First-principles data

Compound  Space group  Theory  Largest atomic magnetic moment [μ_B]  Saturation magnetic polarisation Js [T]  Spin polarization ratio at the Fermi energy (absolute value) [%]  Energy advantage of parallel spin alignment over the best alternative arrangement [meV per magnetic atom]
Fe₃Ge₂Te₆  #163  r2SCAN  3.38  0.16  7  -111.5